Calculated properties

At the HSE level, orthorhombic Ba<sub>5</sub>SrZrO<sub>8</sub> in Immm shows a volume of the conventional unit cell of 604.2 Å³, a number of formula units Z of 2 and a volume per atom of 20.14 Å³.

According to r²SCAN, tetragonal Li<sub>3</sub>CuMn<sub>2</sub>Te<sub>4</sub> in P-42m has a volume of the conventional unit cell of 255.6 Å³ and a number of atoms in the cell of 10.